At the PET-MAD-S 1.6 (machine-learned potential) level, AlScAs2 (space group P3m1, No. 156) shows a unit cell volume (4 atoms) of 102.7 Å³.
At the r2SCAN level, Pt3Sb (space group I4/mmm, No. 139) shows a conventional cell volume of 269.0 Å³ and a number of atoms in the cell of 16.
At the PET-OMAD-S (machine-learned potential) level, Nb2CN (space group P4/mmm) shows a volume of the conventional unit cell (Z = 1) of 43.00 Å³.
At the MACE-MPA-0 (machine-learned potential) level, Fe17La2 (space group R-3m, No. 166) shows a volume of the conventional unit cell (hexagonal axes, Z = 3) of 812.8 Å³.
According to HSE06, AlB2Sb3 (space group P3m1, No. 156) has a cell volume (6 atoms) of 128.4 Å³.
At the r²SCAN+rVV10 level, C20H13BrClN3O (space group P-1, No. 2) shows a conventional cell volume (78 atoms) of 829.1 Å³.
At the r²SCAN+rVV10 level, SnTiCl6 (space group R3, No. 146) shows a unit cell volume (hexagonal axes) of 599.5 Å³, a number of formula units Z of 3 and a volume per atom of 24.98 Å³.
According to PBEsol, BaSrBi (space group I4/mmm) has a unit-cell volume (Z = 4) of 475.8 Å³.
According to PBE+D3(BJ), VTaSnS6 (space group P312, No. 149) has a unit cell volume (9 atoms) of 178.2 Å³.
According to MACE-MPA-0+D3(BJ) (machine-learned potential), MoWSTe2Se (space group Pmn2_1, No. 31) has a volume of the unit cell of 262.1 Å³, a number of formula units Z of 2 and a volume per atom of 21.84 Å³.
According to PET-OMAD-S (machine-learned potential), NiRuSc2 (space group Fm-3m, No. 225) has a unit cell volume of 247.8 Å³ and a number of formula units Z of 4.
At the r2SCAN level, Be3IrLa3B2 (space group P-62m, No. 189) shows a cell volume of 157.6 Å³ and a number of atoms in the cell of 9.
At the PBEsol level, CoMoB (space group P-62m, No. 189) shows a cell volume (9 atoms) of 90.33 Å³ and a volume per atom of 10.04 Å³.
At the PBEsol level, Fe7Rh (space group Fm-3m, No. 225) (remark: doubtful: the run may have ended in a false, metastable or unconverged electronic or spin state) shows a unit cell volume (32 atoms) of 339.1 Å³.
According to PBEsol, Mg3Al3InSc2O12 (space group Cm, No. 8) has a conventional cell volume of 458.7 Å³ and a number of formula units Z of 2.
According to HSEsol, InScSr (space group P4/nmm, No. 129) has a cell volume V (Z = 2) of 188.8 Å³.
According to PBEsol, HgAl4Sb4S (space group R3m) has a conventional cell volume (hexagonal axes, 30 atoms) of 852.4 Å³.
At the LDA level, AlGa2N2Sb (space group P3m1, No. 156) shows a unit cell volume of 92.72 Å³ and a number of formula units Z of 1.
At the r2SCAN level, VLaS4 (space group I4_1/a, No. 88) shows a unit-cell volume of 570.6 Å³, a number of formula units Z of 4 and a volume per atom of 23.78 Å³.
According to PBE, Nd2MgSiO6 (space group P21/c) has a unit-cell volume of 222.2 Å³ and a number of atoms in the cell of 20.
At the HSE06 level, InYAgNaI6 (space group R3, No. 146) shows a unit-cell volume (hexagonal axes, Z = 3) of 1218 Å³.
According to PET-OMat-S (machine-learned potential), Ga2AuRh4Fe (space group P4/mmm, No. 123) (remark: doubtful: it relaxed to a cell whose proportions differ from the given one's by over 8%) has a volume of the conventional unit cell of 115.6 Å³ and a number of formula units Z of 1.
According to HSE06, ScVO3 (space group R-3) has a conventional cell volume (hexagonal axes) of 326.1 Å³ and a number of formula units Z of 6.
At the PBE+D4 level, Al2AsSb (space group Cm, No. 8) shows a conventional cell volume of 207.7 Å³ and a number of formula units Z of 2.
According to GAM, AlGaCuNi (space group F-43m, No. 216) has a volume of the unit cell of 204.7 Å³ and a number of formula units Z of 4.
According to PET-OMAD-S+D3(BJ) (machine-learned potential), GaIn3S4 (space group P3m1, No. 156) has a unit cell volume of 373.9 Å³ and a number of formula units Z of 2.
At the PET-MAD-S 1.6 (machine-learned potential) level, Ga4InN2As3 (space group R3m, No. 160) shows a unit cell volume (hexagonal axes, 30 atoms) of 566.4 Å³ and a volume per atom of 18.88 Å³.
According to PBEsol, Y2CoPtGa4Al8 (space group I4/mmm) has a unit-cell volume of 558.8 Å³ and a number of formula units Z of 2.
At the r²SCAN+rVV10 level, As3Cl11 (space group Cm, No. 8) shows a cell volume V (28 atoms) of 884.0 Å³.
According to r2SCAN, Mo5W4Ta (space group P4/mmm, No. 123) has a volume of the conventional unit cell (10 atoms) of 159.5 Å³ and a volume per atom of 15.95 Å³.
At the PBE level, Li3NbS4 (space group P-43m) shows a unit-cell volume of 232.2 Å³ and a number of formula units Z of 1.
At the MACE-MPA-0 (machine-learned potential) level, VHf3Si2 (space group Cmmm, No. 65) shows a cell volume V of 207.9 Å³, a number of atoms in the cell of 12 and a volume per atom of 17.32 Å³.